When tetragonal Hf2Pt9Ti in P4/mmm is calculated with r2SCAN meta-GGA, the shear modulus G is 119 GPa, the elastic modulus is 309 GPa, the Poisson ratio (ν) is 0.30, the mass per unit volume is 19 g/cc, the bulk modulus (K) is 253 GPa and the universal anisotropy factor AU is 0.19.
We ran r2SCAN meta-GGA on orthorhombic Ga2HoPd in Cmcm and found that its interband contribution to ε2 at 0.5 eV is 34, its interband contribution to ε2 at 0.75 eV is 26, its interband contribution to ε2 at 1 eV is 30, its interband contribution to ε2 at 1.25 eV is 32, its interband contribution to ε2 at 1.5 eV is 23 and its interband contribution to ε2 at 2 eV is 17.